r2SCAN+rVV10 predicts that Ba2TaAs3 (Cmcm) has an electric field gradient V_zz at Ba of 6.97 ×10²¹ V/m², an electric field gradient asymmetry η at the barium nucleus of 0.30, an absolute value of eQV_zz/h at the barium nucleus of 39.8 MHz, a position of the highest-frequency peak in the barium NQR spectrum of 20.2 MHz, an electric field gradient V_zz at Ta of -12.8 ×10²¹ V/m² and an electric field gradient asymmetry η at the tantalum nucleus of 0.92.

DFT (r2SCAN) predicts that GdCo₂B₂C (I4/mmm) has an electric field gradient V_zz at C of -1.46 ×10²¹ V/m² and an electric field gradient asymmetry η at the carbon nucleus of 0.00.

DFT (r2SCAN) gives MgAu₆In (I4/mmm) an electric field gradient V_zz at Mg of -0.97 ×10²¹ V/m², an electric field gradient asymmetry η at the magnesium nucleus of 0.00, an absolute value of eQV_zz/h at the magnesium nucleus of 4.66 MHz, a position of the highest-frequency peak in the magnesium NQR spectrum of 1.40 MHz, an electric field gradient V_zz at In of -1.22 ×10²¹ V/m² and an electric field gradient asymmetry η at the indium nucleus of 0.00.

r2SCAN+U gives Ba₅Mn₃O₁₂Cl apatite an electric field gradient V_zz at Mn of -0.88 ×10²¹ V/m², an electric field gradient asymmetry η at the manganese nucleus of 0.28, an absolute value of eQV_zz/h at the manganese nucleus of 7.06 MHz, a position of the highest-frequency peak in the manganese NQR spectrum of 2.09 MHz, an electric field gradient V_zz at Cl of 2.44 ×10²¹ V/m² and an electric field gradient asymmetry η at the chlorine nucleus of 0.00.

DFT (r2SCAN) predicts that La₂PtCuAs₂O₂ (P-4m2) has an electric field gradient V_zz at La of 8.97 ×10²¹ V/m², an electric field gradient asymmetry η at the lanthanum nucleus of 0.04, an absolute value of eQV_zz/h at the lanthanum nucleus of 44.7 MHz, a position of the highest-frequency peak in the lanthanum NQR spectrum of 9.57 MHz, an electric field gradient V_zz at Cu of 1.29 ×10²¹ V/m² and an electric field gradient asymmetry η at the copper nucleus of 0.00.

r2SCAN+rVV10 predicts that CsTlHgS₂ (P2/c) has an electric field gradient V_zz at Cs of 4.51 ×10²¹ V/m², an electric field gradient asymmetry η at the cesium nucleus of 0.70, an absolute value of eQV_zz/h at the cesium nucleus of 0.374 MHz, a position of the highest-frequency peak in the cesium NQR spectrum of 0.076 MHz, an electric field gradient V_zz at Tl of 30.7 ×10²¹ V/m² and an electric field gradient asymmetry η at the thallium nucleus of 0.44.

DFT (r2SCAN) gives ScFe₂Al₄ (I4/mmm) an electric field gradient V_zz at Sc of 1.34 ×10²¹ V/m², an electric field gradient asymmetry η at the scandium nucleus of 0.14, an absolute value of eQV_zz/h at the scandium nucleus of 7.12 MHz, a position of the highest-frequency peak in the scandium NQR spectrum of 1.52 MHz, an electric field gradient V_zz at Fe of -5.10 ×10²¹ V/m² and an electric field gradient asymmetry η at the iron nucleus of 0.41.

r2SCAN+rVV10 gives HgGa₂Se₃S (P1) an electric field gradient V_zz at S of -8.98 ×10²¹ V/m², an electric field gradient asymmetry η at the sulfur nucleus of 0.46, an absolute value of eQV_zz/h at the sulfur nucleus of 15.1 MHz and a position of the highest-frequency peak in the sulfur NQR spectrum of 7.80 MHz.